Zr2Te in Pnma
functional: r²SCAN
energy of formation: -0.74 eV per atom